Calculated properties

We ran DFT-LDA on 2H-zinc selenide and found that its energy relative to zinc blende is 5.16 meV atom⁻¹. We ran DFT (PBE) on wurtzite InSb (space group P63mc) (started as wurtzite) and found that its energy relative to zinc blende is 12.06 meV atom⁻¹. When rock-salt SiC (space group Fm-3m) is calculated with PET-OMAD-S (machine-learned potential), the energy relative to zinc blende is 659.7 meV atom⁻¹.